Computed values

When rhombohedral YMgPd₄Al₂ (space group No. 166) is calculated with DFT (r2SCAN), the width of the photon-energy range with hyperbolic dispersion is 0.00 eV and the mean ε2 over 800–2500 nm (interband only, no Drude term) is 30.
When BaAu (space group Cmcm) is calculated with DFT (r2SCAN), the width of the photon-energy range with hyperbolic dispersion is 0.00 eV and the mean ε2 over 800–2500 nm (interband only, no Drude term) is 17.
When trigonal Ba₂NiCu₃Si₂ (space group No. 156) is calculated with DFT (r2SCAN), the width of the photon-energy range with hyperbolic dispersion is 0.00 eV and the mean ε2 over 800–2500 nm (interband only, no Drude term) is 21.
When tetragonal BaAuZn₂Ga (space group No. 107) is calculated with DFT (r2SCAN), the width of the photon-energy range with hyperbolic dispersion is 0.00 eV and the mean ε2 over 800–2500 nm (interband only, no Drude term) is 34.
When ZrNbB4 (space group Immm) is calculated with DFT (r2SCAN), the width of the photon-energy range with hyperbolic dispersion is 0.00 eV and the mean ε2 over 800–2500 nm (interband only, no Drude term) is 30.
We ran DFT (r2SCAN) on MnZn (space group P4/nmm) and found that its width of the photon-energy range with hyperbolic dispersion is 0.00 eV and its mean ε2 over 800–2500 nm (interband only, no Drude term) is 31.
When Ba2Pt4Sn3Ge (space group P-4m2) is calculated with DFT (r2SCAN), the width of the photon-energy range with hyperbolic dispersion is 0.00 eV and the mean ε2 over 800–2500 nm (interband only, no Drude term) is 38.
We ran DFT (r2SCAN) on rhombohedral BaCaMg₂Au₄ (space group No. 166) and found that its width of the photon-energy range with hyperbolic dispersion is 0.00 eV and its mean ε2 over 800–2500 nm (interband only, no Drude term) is 27.